Simulation summary

TaNO (space group C2/m), -1.6% biaxial strain in the (100) plane by PBEsol -> orientationally averaged effective hole mass (harmonic average) 1.039 mₑ, strain-induced change in total energy 7.817 meV atom⁻¹, avg. in-plane stress (+ = tension) -5.632 GPa
strontium zinc oxide (Sr$_2$ZnO$_3$) (space group P-3m1, No. 164) by HSE06 (remark: doubtful) -> orientationally averaged effective hole mass (harmonic average) 1.109 mₑ
MgZn$_3$Ge$_4$As$_8$ (space group P1, No. 1) by PBEsol (remark: doubtful: the gap is so narrow that the bands may be inverted) -> orientationally averaged effective hole mass (harmonic average) 0.061 mₑ
Ba2GaTaO6 (space group Fm-3m) by PBEsol (remark: doubtful) -> orientationally averaged effective hole mass (harmonic average) 1.267 mₑ
Si$_6$H$_{22}$N$_2$O$_6$P$_2$ (space group P2$_1$/c, No. 14) by r2SCAN+D3(BJ) (remark: doubtful) -> orientationally averaged effective hole mass (harmonic average) 3.686 mₑ
10H-SiC (space group P3m1) by r2SCAN -> orientationally averaged effective hole mass (harmonic average) 0.605 mₑ [experiment: SiC (4H, P63mc): hole mass 1 m_e (density-of-states)]
BaTi2O5 (space group Pnma) by r2SCAN -> orientationally averaged effective hole mass (harmonic average) 3.269 mₑ
C$_6$H$_{16}$B$_2$Cl$_4$N$_2$ (space group P-1, No. 2) by rVV10 (remark: doubtful) -> orientationally averaged effective hole mass (harmonic average) 3.147 mₑ
Sr2ZrTiN4 (space group P4mm) by PBEsol -> orientationally averaged effective hole mass (harmonic average) 0.481 mₑ, G$_H$ 50.06 GPa, E$_{VRH}$ 132.2 GPa, single-crystal elastic constant C11 172.9 GPa, single-crystal elastic constant C12 137.7 GPa
strontium tantalum hydride (SrTaH$_7$) (space group P2$_1$/m, No. 11), at 12 GPa by LMBJ (remark: doubtful) -> orientationally averaged effective hole mass (harmonic average) 0.946 mₑ
HfTiZr$_2$S$_2$Se$_6$ (space group Pm, No. 6), 1 + 1 superlattice by LAK -> orientationally averaged effective hole mass (harmonic average) 0.333 mₑ
CaOF (space group C2/m, No. 12) by PBEsol+D3(BJ)-ATM (remark: doubtful) -> orientationally averaged effective hole mass (harmonic average) 7.850 mₑ
In$_3$Ga$_3$Sb$_2$As$_2$P$_2$ (space group Cm, No. 8) by r2SCAN+D3(BJ)-ATM -> orientationally averaged effective hole mass (harmonic average) 0.105 mₑ, mixing energy relative to In$_3$Ga$_3$Sb$_2$P$_4$ and In$_3$Ga$_3$Sb$_2$As$_4$ in the Cm structure -2.484 meV atom⁻¹
Ga$_5$Al$_3$TeSe$_7$ (space group P3m1, No. 156), -0.75% biaxial strain in the (0001) plane by r2SCAN+D3(BJ) -> orientationally averaged effective hole mass (harmonic average) 0.275 mₑ, strain-induced change in total energy 1.174 meV atom⁻¹, avg. in-plane stress (+ = tension) -0.939 GPa
lithium strontium copper oxide (LiSr$_2$CuO$_4$) (space group P4/mmm, No. 123) by r2SCAN -> orientationally averaged effective hole mass (harmonic average) 1.021 mₑ
Li$_3$PTeSe$_3$ (space group Cm, No. 8) by LDA -> orientationally averaged effective hole mass (harmonic average) 0.845 mₑ